Calculated properties

SrCaSi in P4/nmm
functional: DFT (r2SCAN)
B0: 35 GPa

CaGeTe2 in Fd-3m, #227
functional: WC
remark: doubtful: it includes the strain energy of another functional's geometry
energy difference ΔE with respect to the R-3m ordered configuration: 1.509 meV/atom

Ti3RuZn2 in P4/mmm, #123
functional: MACE-MPA-0 (machine-learned potential)
E_form: -0.37 eV/atom

FeNi2Rh3 in Cmmm, #65
functional: DFT (r2SCAN)
average QTAIM charge of Fe: 0.67 e
average QTAIM charge of Ni: 0.16 e
average QTAIM charge of Rh: -0.33 e

LaCuGa in P63/mmc, #194
functional: DFT (r2SCAN)
interband imaginary permittivity ε″ at 3 eV: 8.4
interband imaginary permittivity ε″ at 5 eV: 6.8

SnTe2 in Pbca, #61
functional: r2SCAN+rVV10
shortest Te–Te bond length: 2.78 Å
shortest Sn–Te bond length: 3.18 Å

Zr4GeN2 in Cmcm
functional: DFT (r2SCAN)
ρλ along the worst axis: 32.4 ×10⁻¹⁶ Ω m²

Rh in Fm-3m
functional: DFT (r2SCAN)
reflectivity for light of wavelength 450 nm: 77 %
reflectivity for light of wavelength 550 nm: 82 %
reflectivity for light of wavelength 633 nm: 84 %
reflectivity for light of wavelength 650 nm: 83 %